Simulation summary

| formula | space group | functional | remark | result |
|---|---|---|---|---|
| Au2Na4Se | I4/mmm | r2SCAN+rVV10 | - | magnetic moment 0.00 μB/formula unit |
| Cu2CeSiGe | I4mm | DFT (LDA) | - | net magnetic moment 0.42 μB/formula unit |
| Zr8ScYN10 | P4/m | DFT (r2SCAN) | - | magnetic moment 0.00 μB/formula unit |
| Ir5Si3 | Pbam | DFT (r2SCAN) | - | magnetic moment 0.00 μB per formula unit |
| CsAgMnO3 | Pmma | r2SCAN+U | the magnetic order is undecided | magnetic moment 3.0 μB/formula unit |
| MnMg4N4F | I-4 | r2SCAN+rVV10 | - | net moment per formula unit 2.0 μB |
| NbKSBr4 | C2 | HSE06+D3 | - | net moment per formula unit 0.00 μB |
| Ga2S3 | Imm2 | r2SCAN+rVV10 | - | total magnetic moment 0.00 μB per formula unit |
| CsKSe | Pnma | r2SCAN+rVV10 | - | magnetic moment 0.00 μB per formula unit |
| TiCo3S5 | C2/m | r2SCAN+rVV10 | the magnetic order is undecided | net moment 0.56 μB/formula unit |
| UCaSr2O6 | C2/m | DFT (r2SCAN) | - | magnetic moment 0.00 μB/formula unit |
| Ni7O8 | Fm-3m | r2SCAN+U+rVV10 | - | total magnetic moment 0.00 μB per formula unit |